| Crystal | Symmetry | Theory | Remark | Result |
|---|---|---|---|---|
| Ag1 Pt1 Sc1 Zn1 | No. 216 | DFT (LDA) | - | cell volume (16 atoms) 250.3 Å³ |
| Cu5 In1 Sc6 | No. 65 | DFT-r2SCAN | - | cell volume 430.1 Å³; number of formula units Z 2 |
| Cr1 Ru2 Si1 | No. 225 | DFT-PBEsol | not the ground state | cell volume (Z = 4) 200.7 Å³ |
| Ti6Ga2O | Fm-3m | DFT-r2SCAN | - | cell volume (36 atoms) 529.6 Å³; volume per atom 14.71 Å³ |
| Al1 La2 Si2 | No. 71 | PET-OMat-S (machine-learned potential) | - | cell volume 233.6 Å³; number of atoms in the cell 10; volume per atom 23.36 Å³ |
| Pb1 S2 Sn4 Te3 | No. 139 | DFT-HSE06 | - | cell volume (20 atoms) 600.1 Å³; volume per atom 30.01 Å³ |
| Ga2 Se1 Si1 | No. 33 | r²SCAN+rVV10 | - | cell volume (Z = 4) 366.4 Å³ |
| Ir1 Si1 Zr1 | No. 62 | PET-OMAD-S (machine-learned potential) | - | cell volume (12 atoms) 189.3 Å³ |
| La2InGa3Al4 | Amm2 | DFT-r2SCAN | - | cell volume (20 atoms) 426.1 Å³ |
| C1 N2 Nb2 Ti1 | No. 164 | DFT-PBEsol | - | cell volume 61.81 Å³; number of atoms in the cell 6; volume per atom 10.30 Å³ |
| Cd5 Hg1 S2 Te4 | No. 156 | DFT-PBEsol | - | cell volume 372.2 Å³; number of atoms in the cell 12 |
| Ir1 Mn2 Rh1 | No. 139 | DFT-r2SCAN | - | cell volume 108.4 Å³; number of atoms in the cell 8 |